{"compound": "Co2AgAl3(110)", "space_group": "P4/mmm", "system": "4.0 Å film", "method": "DFT (LDA)", "remark": "doubtful: it includes the strain energy of another functional's geometry", "E_surf [J m⁻²]": 2.1}
{"compound": "YbB2O4Cl", "space_group": "P-1", "method": "DFT-r2SCAN", "absolute value of the spin moment μ_S at the Yb site (SOC included) [Bohr magnetons]": 0.83, "total spin moment M_spin with spin–orbit coupling (SOC) [μB per formula unit]": 0.91}
{"compound": "SbTeSe", "space_group": "C2/m", "method": "r2SCAN+rVV10", "elastic stiffness C11 [GPa]": 43.2, "elastic stiffness C12 [GPa]": 9.8, "elastic stiffness C13 [GPa]": 21.9, "elastic stiffness C22 [GPa]": 59.6, "elastic stiffness C23 [GPa]": 20.0, "elastic stiffness C33 [GPa]": 31.5}
{"compound": "NbMo2O6", "space_group": "P42nm", "method": "DFT-HSE06", "size of the largest magnetic moment inside any molybdenum atomic sphere [Bohr magnetons]": 1.62}
{"compound": "alpha-Al2O3", "space_group": "R-3c", "system": "Zr on Al's site", "method": "DFT-HSE06", "E(+1/0) - E_VBM [eV]": 6.14, "E_CBM - E(+1/0) [eV]": 1.96, "E(0/-1) - E_VBM [eV]": 7.37, "E_CBM - E(0/-1) [eV]": 0.73, "E(-1/-2) - E_VBM [eV]": 8.04, "E_CBM - E(-1/-2) [eV]": 0.05}
{"compound": "CuGaTeS", "space_group": "Cc", "system": "substitutional Mg impurity at the Ga site", "method": "r2SCAN with HSE06 band edges", "E(0/-1) - E_VBM [eV]": 0.04, "E_CBM - E(0/-1) [eV]": 1.59}
{"compound": "tantalum disilicide", "space_group": "I4/mmm", "method": "rMS-RPBEl", "density of states within about 0.4 eV of the Fermi energy [states/eV per atom]": 0.277}
{"compound": "La2NiPdC", "space_group": "P4/mmm", "method": "DFT-r2SCAN", "real part ε_1 of the complex permittivity for 633 nm light": 2.8, "imaginary relative permittivity (2nk) at 633 nm": 19}
{"compound": "ZnC4H4O4", "space_group": "C2", "system": "substitutional N impurity at the C site (3-fold site), 1 in 16", "method": "DFT-PBEsol", "total spin magnetic moment of the cell [Bohr magnetons]": 1, "largest local spin magnetic moment μ_spin [Bohr magnetons]": 0.303}
{"compound": "Sr2ZnSn3", "space_group": "P63/mmc", "method": "DFT-r2SCAN", "Fermi-level DOS including spin-orbit effects [per eV per atom]": 0.08}
{"compound": "Hf4Ge2SbTe", "space_group": "Amm2", "method": "DFT-r2SCAN", "mass density [g/cm3]": 10.87, "cohesion energy [eV atom⁻¹]": 5.41, "density of states at the Fermi energy [per eV per atom]": 0.374}
{"compound": "Sc2Pd2Zn", "space_group": "Immm", "method": "DFT-r2SCAN", "ratio of absorption cross-section to particle volume for a small sphere suspended in water at wavelengths of 400 to 700 nm [μm²/μm³]": 22, "ratio of absorption cross-section to particle volume for a small sphere suspended in water at wavelengths of 700 to 1350 nm [μm²/μm³]": 6.0}
{"compound": "TiTaMoRu", "space_group": "P4mm", "method": "DFT-r2SCAN", "EFG tensor eigenvalue V_zz for Ti [×10²¹ V/m²]": 0.04, "EFG tensor eigenvalue V_zz for Ta [×10²¹ V/m²]": 0.64, "EFG asymmetry parameter η at the Ta site": 0.00, "modulus of the tantalum nuclear quadrupole coupling e²Qq/h [MHz]": 49.1, "highest nuclear quadrupole resonance frequency of tantalum [MHz]": 10.5, "EFG tensor eigenvalue V_zz for Mo [×10²¹ V/m²]": 5.75}
{"compound": "BaCuBi", "space_group": "P-6m2", "system": "(11-20) surface, 6.9 Å film", "method": "r2SCAN+SOC", "E_surf [J m⁻²]": 0.7}
{"compound": "Hf2TiN3", "space_group": "I4/mmm", "method": "DFT-r2SCAN", "reflectivity at 450 nm [%]": 56, "reflectivity at 550 nm [%]": 83, "reflectivity at 633 nm [%]": 85, "reflectivity at 650 nm [%]": 84}
{"compound": "FeV3S6", "space_group": "R-3", "method": "DFT-r2SCAN", "magnetization M [Bohr magnetons per atom]": 0.1}
{"compound": "ScPaS3", "space_group": "Cmcm", "method": "DFT-r2SCAN", "EFG tensor eigenvalue V_zz for Sc [×10²¹ V/m²]": -0.56, "EFG asymmetry parameter η at the Sc site": 0.17, "modulus of the scandium nuclear quadrupole coupling e²Qq/h [MHz]": 2.95, "highest nuclear quadrupole resonance frequency of scandium [MHz]": 0.631}
{"compound": "Hf6RuAl2", "space_group": "P-62m", "method": "DFT-r2SCAN", "imaginary dielectric function ε_2 (interband only) at 0.5 eV": 68, "imaginary dielectric function ε_2 (interband only) at 0.75 eV": 42, "imaginary dielectric function ε_2 (interband only) at 1 eV": 30, "imaginary dielectric function ε_2 (interband only) at 1.25 eV": 25, "imaginary dielectric function ε_2 (interband only) at 1.5 eV": 22, "imaginary dielectric function ε_2 (interband only) at 2 eV": 16}
{"compound": "Sr8Hf3Ge5O24(211)", "space_group": "Pm-3m", "method": "DFT-r2SCAN", "E_surf [J m⁻²]": 1.6}
{"compound": "Nb7C2N5", "space_group": "Immm", "system": "Immm order with 43% unlike pairs", "method": "DFT-r2SCAN", "volume [Å³ per atom]": 11}
{"compound": "RbInH2", "space_group": "Cmcm", "method": "DFT-r2SCAN", "avg. Bader charge (Rb) [e]": 0.81, "avg. Bader charge (In) [e]": 0.23, "avg. Bader charge (H) [e]": -0.52}
{"compound": "WMoTeS3", "space_group": "P3m1", "method": "r2SCAN+rVV10", "bulk modulus K [GPa]": 56}
{"compound": "Cr2Ge", "space_group": "Pmmn", "method": "DFT-r2SCAN", "E_f [eV atom⁻¹]": 0.0}
{"compound": "LaPt4Zn", "space_group": "Cmmm", "system": "substitutional Mg impurity at the Zn site, 1 in 6", "method": "PET-OMat-S (machine-learned potential)", "ΔE_sub [eV]": -0.3}